Computed values

rhombohedral MgAg4P2 (#166) / r²SCAN (remark: elastically unstable) / density 6.99 g/cm³